DFT results

DFT-r2SCAN predicts that Ba13La2Ti16O48 (space group R3m) has a least principal strain coefficient in a field along the polar axis of 6.3 pC/N, a largest coupling of a shear thickness vibration of 79.2 %, a largest transverse coefficient e31,f of a clamped film of 15.07 C/m² and a largest harvesting figure e31,f²/ε of 111.1 GPa.